Calculated properties

* CsCrP2O7 (P21/c): r2SCAN+U stiffness matrix element C46 -1.7 GPa
* InAl5AsSb5 (P3m1), (11-20)-plane biaxial strain: -1.5%: LDA energy difference ΔE with respect to the unstrained lattice 4.708 meV atom⁻¹, average in-plane stress (σxx + σyy)/2 (tensile > 0) -1.796 GPa
* Ac4IrCSeI (P3m1), wavelength: 633, thickness: 10: r2SCAN, for the best-conducting or the mean polarisation (remark: above a zero of ε1 at 0.52 eV that is too damped to count) Epl of the lowest plasmon mode (best-conducting or average polarization) 11.85 eV
* anosovite-type Ta3N5, Ta vacancy defect, direct coordinates 0 0.2 0.25, Wyckoff symbol 4c: r2SCAN with HSE06 band edges trap level Et − Ev (+1/0) 1.39 eV, donor ionization energy (+1/0) 0.85 eV, trap level Et − Ev (0/−5) 1.58 eV, trap depth Ec − Et (0/−5) 0.66 eV
* Mo (100) on LiC (101): r2SCAN+rVV10 (remark: this method failed a lab check: work of separation) ideal work of separation 2.30 J m-2
* Ge, K hopping between interstitial positions, +1 charge state: r2SCAN migration barrier in all three dimensions 1.36 eV
* Sr3GeO (Imma): r2SCAN+rVV10 hole mass parallel to the c-axis 0.14 m_0, m*h,a 0.19 m_0, hole effective mass along [010] 0.31 m_0
* HfPdAg (I4mm): r2SCAN shear modulus 58.5 GPa, modulus of elasticity 156 GPa, lateral contraction ratio ν 0.33, density ρ 12.4 g cm⁻³, bulk modulus 153 GPa, elastic anisotropy (universal index) 1.7
* Hf4RhIn (P4/mmm), (1 1 0) surface plane, 6.8 Å thick: r2SCAN E_vac − EF 4.12 eV
* amorphous Ge17Ag5Se50S28: r2SCAN+rVV10 (remark: a learned potential made the glass; this method failed its lab check; its conductivities tend to be low) Allen–Feldman thermal conductivity κAF at T = 100 K 0.130 W/(m·K), Allen–Feldman thermal conductivity κAF at T = 150 K 0.137 W/(m·K), Allen–Feldman thermal conductivity κAF at T = 200 K 0.141 W/(m·K), Allen–Feldman thermal conductivity κAF at T = 250 K 0.143 W/(m·K), Allen–Feldman thermal conductivity κAF at T = 400 K 0.145 W/(m·K), Allen–Feldman thermal conductivity κAF at T = 500 K 0.145 W/(m·K)
* Ga3AlAs2Sb2 (Pmm2), +1.6% biaxial strain in the (100) plane, other dimensions held: r2SCAN lowest optical phonon frequency at Γ (imaginary shown as negative) 55.21 1/cm
* TaTe4 (P4/ncc): r2SCAN+rVV10 average on-site IFC (Ta) 218 N/m, average on-site IFC (Te) 104 N/m
* C11H11BrO2 (P-1): r2SCAN+rVV10 shifted to the HSE06 gap direct optical absorption onset E_onset at 1 μm⁻¹ 3.61 eV, calculated E_onset − Eg 0.04 eV, direct optical absorption onset E_onset at 10 μm⁻¹ 3.89 eV, direct-transition absorption coefficient α(589 nm) 0.00 per μm, ideal PCE at 0.5 μm absorber thickness (direct transitions only) 0.5 %
* NiMn0.75Rh0.25F6 (R-3), random solid solution: r2SCAN+U average volume per atom 11.6 Å³/atom
* Na3LaU2N6 (C2/m): r2SCAN hole effective mass at 18° from the a* axis 0.64 m_0, hole effective mass along [010] 3.2 m_0, hole effective mass at 18° from the c axis 5.6 m_0
* Ba2Au3Al4Sn (P-4m2): r2SCAN shear modulus 30.6 GPa, modulus of elasticity 79.9 GPa, lateral contraction ratio ν 0.31, density ρ 7.75 g cm⁻³, bulk modulus 68.9 GPa, elastic anisotropy (universal index) 0.44
* InGaZnO4 (P2/m), W–Hf defect pair (W_In–Hf_In), ordered alloy: r2SCAN (remark: Hf_In–W_In(+4) may not be converged) trap level Et − Ev (+4/+3) 1.07 eV
* YMnInSe3 (P21/m), temperature: 300 K: r2SCAN+rVV10 lattice thermal conductivity (kL) 0.67 W/(m·K), monoisotopic lattice thermal conductivity 0.67 W/(m·K), lattice thermal conductivity at a grain size of 100 nm 0.56 W/(m·K), lattice thermal diffusivity 0.46 mm²/s, heat capacity at constant volume (Cv) 1.45 MJ/(m³ K), Cv-weighted anharmonic phonon linewidth as % of frequency 4.7
* SrAg3Au2 (P6/mmm): r2SCAN unscreened Drude plasma energy 6.70 eV, smallest principal Drude plasma energy ħω_p 5.45 eV, energy of the lowest plasmon mode 3.20 eV, extent of the optically clear region above the plasmon energy 0.00 eV, plasmonic quality factor −ε1/ε2 at 633 nm 0.84, solar-weighted absorptance of an optically thick sample 28 %
* ordered Sn0.25Ge0.75O2 (Immm), self-trapped hole (STH): r2SCAN polaron self-trapping energy 0.21 eV, energy level above the valence band maximum 1.23 eV, lattice distortion energy 1.02 eV
* MnFe3Ni12 (P4/mmm), at the lattice parameters of MnPd3Ni12: r2SCAN electronic density of states near the Fermi level (within about 0.4 eV) 0.562 states/eV per atom, spin polarization near EF -47.45 %, polycrystalline shear modulus in the Voigt-Reuss-Hill approximation 89.99 GPa, Young's modulus E in the Hill approximation 225.6 GPa, c11 228.1 GPa, c12 115.8 GPa
* ZnInGaSe2Te2 (C2): r2SCAN (remark: doubtful: the result may have an error that comes from the set-up or the analysis) electron effective mass m* 0.18 m_0
* Y4AuPSe2 (P2/m): r2SCAN bulk modulus 78 GPa
* TlW(PO4)2 (P-1): r2SCAN+U effective valence band density of states (300 K) 3.4e+20 per cm³, ΔE to next VB (same spin) 0.93 eV, energy separation between the spin-up and spin-down valence-band maxima 0.98 eV